Calculated properties

compound  symmetry  system  theory  result
Mn2Al5  P4/mbm  (210) surface  r²SCAN  γ_surf 1.38 J m-2
TiPd5Se  P4/mmm  double counting: fixed, bands: r2scan, kelvin: 600  r²SCAN+DMFT at 600 K with a fixed double counting, paramagnetic  DMFT gap in the paramagnetic phase 0.0 eV; m*/m_DFT from DMFT 1.08; linear specific-heat coefficient γ (DMFT, per f.u.) 6.7 mJ/(mol K²); largest long-time local moment (z component, paramagnetic DMFT) 0.07 μ_B; highest DMFT-calculated instantaneous local moment along the quantization axis 1.52 μ_B